Task: estimate the r2SCAN+rVV10 result for Cmcm ZrSi2(010) on Cmcm TiSi2(010), fit 2.
Answer: work of separation 4.74 J m-2, shortest distance across the interface 2.79 angstrom and ΔΦ (ZrSi$_{2}$ relative to TiSi$_{2}$) -1.77 eV

Task: estimate the PET-MAD-S 1.6 (machine-learned potential) result for SnPd$_{2}$SbBi$_{2}$ [Cm, No. 8] (remark: doubtful: it relaxed to a cell whose proportions differ from the given one's by over 8%).
Answer: bulk elastic modulus 57 GPa

Task: estimate the rVV10 result for HF [Cmc21] (at 1 GPa) (remark: doubtful: two programs disagree under rVV10).
Answer: atomic volume 8.2 A^3/atom

Task: estimate the HSE06 result for IrFeCl$_{6}$ [P$\bar{3}$1c, No. 163].
Answer: computed electronic band gap 1.97 eV

Q: What does r2SCAN give for the neutral B vacancy in orthorhombic Cr$_{2}$B (B-rich)?
A: The formation enthalpy is 2.69 eV.

Q: What does r2SCAN with spin–orbit coupling give for p-type carriers in BaGaBO$_{3}$F$_{2}$ [P6$_{3}$/m, No. 176]?
A: The Seebeck coefficient at 300 K and a carrier concentration of 1e+18 cm⁻³ is 773 μV K⁻¹, the Seebeck coefficient at 300 K and a carrier concentration of 1e+19 cm⁻³ is 575 μV K⁻¹, the Seebeck coefficient at 300 K and a carrier concentration of 1e+20 cm⁻³ is 376 μV K⁻¹ and the Seebeck coefficient at 300 K and a carrier concentration of 1e+21 cm⁻³ is 179 μV K⁻¹.

Q: What does r2SCAN give for CuV$_{2}$Ti [P4mm, No. 99]?
A: The maximum spin moment within an atomic sphere is 1.74 μ_B.

Q: What does r2SCAN give for NbScEu$_{2}$O$_{7}$ [Imma, No. 74]?
A: The energy above hull (E$_{hull}$) is 7 meV atom⁻¹, the atomization energy per atom is 6.48 eV per atom and the crystal density is 6.44 g cm⁻³.

Task: estimate the r2SCAN result for Al$_{4}$CoAg$_{3}$ [P4/mmm, No. 123].
Answer: lattice constant a 2.928 angstrom, lattice parameter c 14.02 angstrom, crystal density 6.777 g cm⁻³ and average distance from each atom to its closest neighbor 2.675 angstrom

Task: estimate the r2SCAN result for NiRhZn2 [P4/mmm].
Answer: intraband plasma frequency 5.37 eV, Fermi-surface rms average of v$_{F}$ 6.93 ×10⁵ m/s, ρ·λ 13.0 ×10⁻¹⁶ Ω m², min. plasma freq. 5.23 eV, ω$_{p}$,max 5.44 eV and figure of merit ρλ along the optimal transport axis 12.3 ×10⁻¹⁶ Ω m²

Q: What does r2SCAN+rVV10 give for Y$_{6}$CaTe$_{8}$ [Fm$\bar{3}$m, No. 225]?
A: The average Bader volume of Ca is 14.2 Å^3, the average Bader volume of Y is 17.0 Å^3 and the average Bader volume of Te is 43.1 Å^3.

Task: estimate the r2SCAN result for Pr2Fe2O3S2 [I4/mmm].
Answer: bulk elastic modulus 96 GPa

Q: What does r2SCAN+rVV10 give for C$_{4}$H$_{6}$ClN$_{3}$Zn [P2$_{1}$/c, No. 14]?
A: The principal EFG component V$_{zz}$ at the Zn site is -0.92 ×10²¹ V/m², the asymmetry parameter of the electric field gradient at Zn is 0.60, the absolute value of the nuclear quadrupole coupling constant of zinc is 2.71 MHz, the highest ν$_{NQR}$(Zn) is 0.767 MHz, the principal EFG component V$_{zz}$ at the Cl site is 12.6 ×10²¹ V/m² and the asymmetry parameter of the electric field gradient at Cl is 0.14.

Q: What does r2SCAN+U give for SnMnF$_{6}$ [P312, No. 149]?
A: The F 2p PDOS per atom integrated over occupied states is 5.6 and the centroid of the occupied F 2p PDOS (E$_{VBM}$ = 0) is -4.02 eV.

Task: estimate the r2SCAN result for TlNaRb$_{2}$F$_{6}$ [C2/m, No. 12].
Answer: energy above hull (E$_{hull}$) 0.0 meV atom⁻¹, atomization energy per atom 3.67 eV per atom, crystal density 5.00 g cm⁻³ and energy of formation including the spin-orbit interaction -2.662 eV per atom

Task: estimate the r2SCAN result for Mo$_{2}$TaTi(001) surface [Cmcm, No. 63] (slab thickness = 4.5 Å).
Answer: density of states N(E) averaged over approximately E$_{F}$ ± 0.2 eV 1.410 states/eV per atom

Task: estimate the HSE06 result for half-Heusler SnInLi.
Answer: computed electronic band gap 0.00 eV

Q: What does r2SCAN with HSE06 band edges give for the Rh$_{3}$Sr/Al$_{2}$O$_{3}$ interface (remark: a learned potential made the glass; doubtful)?
A: The p-type SBH is 4.83 eV.

Task: estimate the PBEsol result for VLi$_{2}$NaO$_{4}$ [I$\bar{4}$2m, No. 121].
Answer: bulk elastic modulus 53 GPa

Task: estimate the r2SCAN+rVV10 with HSE06 band edges result for a Ga-on-In antisite defect in GaInAg$_{2}$Te$_{4}$ [I$\bar{4}$, No. 82] (under the most favorable growth conditions for the defect).
Answer: formation energy in the 0 charge state with the Fermi level at the valence band maximum 0.04 eV

Q: What does r2SCAN+U give for VTaBa$_{2}$O$_{6}$ [I4/mmm, No. 139]?
A: The lattice vibrational free energy at 50 K is 58 meV atom⁻¹, the lattice vibrational free energy at 100 K is 56 meV atom⁻¹, the lattice vibrational free energy at 200 K is 46 meV atom⁻¹, the lattice vibrational free energy at 298 K is 27 meV atom⁻¹, the lattice vibrational free energy at 600 K is -68 meV atom⁻¹ and the lattice vibrational free energy at 1000 K is -250 meV atom⁻¹.

Q: What does SG4 give for the (100) surface of ScRhAu2 [I-4m2] (6.1 Å film)?
A: The density of states N(E) averaged over approximately E$_{F}$ ± 0.2 eV is 0.577 states/eV per atom.

Task: estimate the r2SCAN result for AuCu3-type Sn$_{3}$La.
Answer: La-5d N(E$_{F}$) per eV per La atom 0.52, La-4f N(E$_{F}$) per eV per La atom 0.26, Sn-5s N(E$_{F}$) per eV per Sn atom 0.099 and Sn-5p N(E$_{F}$) per eV per Sn atom 0.54

Task: estimate the r2SCAN result for Al$_{3}$Cu$_{2}$FeZr$_{2}$Hf [Amm2, No. 38].
Answer: g(E$_{F}$) 0.74 per eV per atom

Q: What does r2SCAN+rVV10 give for Nb$_{2}$Se$_{9}$ [P$\bar{1}$, No. 2] (temperature: 300 K)?
A: The median speed of heat-carrying phonons along the lowest-κ direction is 0.94 km/s and the median heat-carrier lifetime in the least thermally conductive direction is 26 ps.

Q: What does r2SCAN give for the (001) surface of Na(H3PO4)(H2PO4) [P21/c] (ending in H (out of HO2) over O (out of PO), H, O, P (out of PO), 2 O (out of HO2) and HO2, from the bulk band edges)?
A: The surface electron affinity χ is 1.05 eV.

Task: estimate the r2SCAN result for TiHfAsP [P$\bar{3}$m1, No. 164].
Answer: abs. cross section per particle volume (small sphere in water, 400–700 nm) 14 μm²/μm³ and abs. cross section per particle volume (small sphere in water, 700–1350 nm) 5.5 μm²/μm³

Q: What does r2SCAN+rVV10 give for Ni$_{3}$WP$_{5}$ [R3m, No. 160]?
A: The enthalpy of formation is -0.39 eV per atom.

Q: What does r2SCAN+DMFT at 600 K with a fixed double counting, paramagnetic give for Co$_{3}$W [P$\bar{6}$m2, No. 187]?
A: The paramagnetic DMFT band gap is 0.0 eV, the maximum root-mean-square z component of the instantaneous local moment in DMFT is 1.57 μ_B and the long-lived local magnetic moment (DMFT) is 0.70 μ_B.

Q: What does r2SCAN+U give for Ti$_{2}$TlF$_{7}$ [Cmmm, No. 65]?
A: The magnitude of m$_{s}$(Ti) with SOC is 0.73 μ_B.

Q: What does HSE06 give for Zr-site Hf (site 1 of 2) in Zr$_{3}$N$_{2}$ [C2/m, No. 12] (substitution level 1/21)?
A: The substitution energy E$_{sub}$ is 0.20 eV.

Q: What does r2SCAN give for ordered In$_{0.5}$Ga$_{0.5}$S [I4/mcm, No. 140] (temperature: 300 K)?
A: The median mean free path of heat-carrying phonons is 7.1 nm, the median velocity of the phonons responsible for heat conduction is 2.8 km/s and the median lifetime of the phonons responsible for heat conduction is 2.1 ps.